Calculations on wurtzite-stannite Cu2CdGeS4 [Pmn21] with r2SCAN+SOC (remark: The undoped crystal's own electrons and holes change the coefficient by 10 μV/K or more up to 10¹⁹ per cm³ at 900 K, and the second set's often at heavier doping and lower temperature too. Those values hang on the gap, and on giving electrons and holes the same relaxation time. r2SCAN usually makes a gap too narrow. HSE06 gives these bands a gap of 1.67 eV) yield a thermoelectric power of the undoped crystal parallel to the a axis at 600 K of -409 μV K⁻¹, a thermoelectric power of the undoped crystal parallel to the a axis at 900 K of -287 μV K⁻¹, a b-axis Seebeck coefficient α_b (undoped, T = 600 K) of -585 μV K⁻¹, a b-axis Seebeck coefficient α_b (undoped, T = 900 K) of -396 μV K⁻¹, an intrinsic Seebeck coefficient along the c axis at 600 K of -574 μV K⁻¹ and an intrinsic Seebeck coefficient along the c axis at 900 K of -375 μV K⁻¹.
With r²SCAN, we obtain for the W-Rh compound W2Rh [I4/mmm] a free-carrier plasma frequency of 5.94 eV, an RMS Fermi velocity of 7.72 ×10⁵ m/s, a ρ·λ of 11.1 ×10⁻¹⁶ Ω m², a lowest plasma frequency ω_p of 5.45 eV, a highest plasma frequency ω_p in any direction of 6.17 eV and a resistivity × MFP along the best axis of 10.2 ×10⁻¹⁶ Ω m².
Calculations on Nb2SnB (niobium tin boride) [P6_3/mmc] with r²SCAN yield a C11 of 235 GPa, a C12 of 103 GPa, a C13 of 128 GPa, a C33 of 265 GPa and a C44 of 121 GPa.
With r²SCAN, we obtain for the Au-Ga-Sn compound Au5GaSn [P4/mmm] an Au-5d N(E_F) per eV per Au atom of 0.10, a Ga-4s N(E_F) per eV per Ga atom of 0.099, a Ga-4p N(E_F) per eV per Ga atom of 0.42, a Sn-5s N(E_F) per eV per Sn atom of 0.12 and a Sn-5p N(E_F) per eV per Sn atom of 0.46.
With EAM (force field), we obtain for the Mo-Cu-Al compound Mo3Cu2Al3 [P3m1] (remark: without LO-TO splitting) an ω_max(Γ) of 273 cm^-1.
Calculations on a tantalum vacancy defect in M'-yttrium orthotantalate [P2/c] (in the growth that favours it most) with r2SCAN with HSE06 band edges yield a defect formation energy at mid-gap of 4.76 eV.
With r²SCAN, we obtain for the Zr-Ta-Cr compound ZrTaCr [Imma] an E_form of 0.08 eV/atom.
With r²SCAN, we obtain for the La-Ru-Sn compound LaRuSn3 [Pm-3n] a ratio of absorption cross-section to particle volume for a small sphere suspended in water at wavelengths of 400 to 700 nm of 13 μm²/μm³ and a ratio of absorption cross-section to particle volume for a small sphere suspended in water at wavelengths of 700 to 1350 nm of 3.4 μm²/μm³.
With HSE, we obtain for BaCo2V2O8 (barium cobalt vanadate) [R-3] a theoretical E_g (direct) of 3.67 eV.
With r²SCAN, we obtain for the Sr-Au-Zn compound Sr2Au5Zn5 [Pmmm] a bulk modulus of 85 GPa.
With r2SCAN+U+rVV10, we obtain for Tl2MnTeO6 [P-31c] an average electron effective mass of 1.50 mₑ.
With r²SCAN, we obtain for Ta2Zn4N (tantalum zinc nitride) [P-6] an E_form of -0.37 eV/atom.
Calculations on C10H12N2 [Cc] with HSE06+D3(BJ) yield a theoretical electronic band gap of 3.90 eV.
Calculations on La3Tl2 [P42/mnm] with r²SCAN (remark: the magnetic order is undecided) yield a largest atomic magnetic moment of 0.45 μ_B, a magnetization of 0.14 T and a magnitude of the spin polarization at the Fermi level of 46 %.
Calculations on gallium at the zirconium position in melt-quenched amorphous Zr33.33O66.67 with HSE (remark: this method missed its lab check; a learned potential made the glass) yield a σ of the vertical level E − E_V over sites, q = 0 → -1 of 0.39 eV, a σ of the vertical level E − E_V over sites, q = -2 → -1 of 0.47 eV and a σ of the vertical level E − E_V over sites, q = -3 → -2 of 0.45 eV.
With r2SCAN+rVV10 with HSE06 band edges, we obtain for an antimony antisite on the gallium site in ordered Ga0.2Al0.8Sb [Imm2] a 0–0 transition energy for hole capture starting from charge state 0 of 0.84 eV, a relaxation energy for hole capture in charge state 0 of 0.07 eV, a PL band maximum ħω_max for radiative capture of a VBM hole in charge state 0 of 0.77 eV and a FWHM at 300 K of the luminescence from hole capture by a centre of charge 0 of 0.14 eV.
Calculations on Al3Np(BO3)4 [C2] with r2SCAN shifted to the HSE06 gap yield an index of refraction at 47° to the a-axis for a wavelength of 589 nm of 1.71, a n(589 nm) at 24° from c of 1.77 and a n (E ∥ b, λ = 589 nm) of 1.79.
Calculations on CsDyCdSe3 (cesium dysprosium cadmium selenide) [Cmcm] with r2SCAN+rVV10 (remark: 4f levels left out) yield a convex hull distance ΔE_hull of 0.0 meV per atom and a ρ_calc of 5.77 g/cc. Experimentally, CsDyCdSe3 (Cmcm) has a density of 5.755 g/cm³ (orthorhombic, 153 K, X-ray density).
Calculations on LaRhF6 [R-3] with r²SCAN yield a shortest Rh–F bond length of 1.98 Å and a shortest La–F bond length of 2.35 Å.
With LDA, we obtain for ordered In0.5Al0.5Sb0.25As0.75 [P-4m2] (+1.5% uniaxial strain along [001]) a lowest zone-centre optic mode frequency (negative when imaginary) of 36.30 cm^-1.
Calculations on C10H11NO2 [P21] with r2SCAN+rVV10 yield a C11 of 18.9 GPa, a C12 of 9.1 GPa, a C13 of 11.5 GPa, a C22 of 22.4 GPa, a C23 of 10.3 GPa and a C33 of 20.2 GPa.
Calculations on Sc2SnI2 (scandium tin iodide) [R-3m] with r2SCAN+rVV10 yield a phonon mean free path at 50% cumulative lattice thermal conductivity at 300 K (BTE, r2SCAN) of 33.1 nm and a four-phonon (4ph) share of scattering among the phonons responsible for heat transport at 300 K from the Peierls–Boltzmann equation in r2SCAN of 8.5 %.
With r2SCAN+rVV10 with HSE06 band edges, we obtain for InTaO4(010) with a KI(100) overlayer a VBO (film − the substrate) of 0.870 eV and a CBO (film − the substrate) of 0.222 eV.
Calculations on CoNiAs (cobalt nickel arsenide) [Amm2] with r²SCAN yield a Co 3d PDOS per atom integrated over occupied states of 7.9, a band center ε_3d − E_F of occupied Co states of -1.92 eV, a Ni 3d PDOS per atom integrated over occupied states of 8.9, a band center ε_3d − E_F of occupied Ni states of -2.50 eV, an As 4s PDOS per atom integrated over occupied states of 1.6 and a band center ε_4s − E_F of occupied As states of -12.85 eV.